DFT results

formula	space group	system	method	remark	theoretical electronic band gap [eV]
trigonal In₃GaAl₂As₆	P3m1, No. 156	-	vdW-DF-C09	doubtful: the gap is so narrow that the bands may be crossed or inverted	0.12
Sc4BBr6	Pbam	-	HSE06 hybrid DFT	-	0.00
orthorhombic BaErAgTe₃	Cmcm, No. 63	-	HSE06 hybrid DFT	4f levels left out	1.32
CuIn2AsTe2	I-4m2	(100) surface, 4.4 Å film	GAM	-	0.43